| Compound | Space group | Method | Result |
|---|---|---|---|
| Nb3Si5C8 | No. 156 | SevenNet-0 (machine-learned potential) | volume of the unit cell 188.0 Å³; number of atoms in the cell 16; volume per atom 11.75 Å³ |
| La2Mg3Si3O12 | I41/acd | r2SCAN meta-GGA | volume of the unit cell 1842 Å³; number of atoms in the cell 160 |
| Sr3InO | No. 194 | DFT (PBEsol) | volume of the unit cell (10 atoms) 282.3 Å³; volume per atom 28.23 Å³ |
| strontium acetylide-I | - | PET-MAD-S 1.6 (machine-learned potential) | volume of the unit cell 114.7 Å³; number of atoms in the cell 6; volume per atom 19.12 Å³ |
| In2Al2AsSb3 | No. 156 | r2SCAN meta-GGA | volume of the unit cell 244.6 Å³; number of atoms in the cell 8 |
| TaV3C4 | I4/mmm | r2SCAN meta-GGA | volume of the unit cell 153.1 Å³; number of atoms in the cell 16 |
| Sb5Se4 | I4/m | r2SCAN meta-GGA | volume of the unit cell (Z = 2) 543.0 Å³ |
| KMn2HTe2 | No. 59 | r2SCAN+rVV10 | volume of the unit cell (12 atoms) 328.9 Å³ |
| Ti3Co2IrAl6 | No. 65 | PET-OMat-S (machine-learned potential) | volume of the unit cell (Z = 2) 344.3 Å³ |
| Rh4Ga3Sn | No. 123 | r2SCAN meta-GGA | volume of the unit cell (8 atoms) 115.2 Å³ |
| Cr2In | No. 139 | PET-OMat-S (machine-learned potential) | volume of the unit cell 88.90 Å³; number of atoms in the cell 6 |
| Ca2CrTaO6 | P21/c | r2SCAN+U | volume of the unit cell (20 atoms) 229.6 Å³ |